MgZn3S3Se (Amm2) by MACE-MPA-0+D3(BJ) (machine-learned potential) -> unit cell volume 336.2 Å³, number of formula units Z 2
SrAl₂O₄ (#5) by GAM -> unit cell volume 401.2 Å³, number of formula units Z 4
α-MgSO₄ by r2SCAN+rVV10 -> unit cell volume (24 atoms) 260.2 Å³
HfZr₂Ti₂N₅ (#71) by PET-MAD-S 1.6 (machine-learned potential) -> conventional cell volume 221.9 Å³, number of formula units Z 2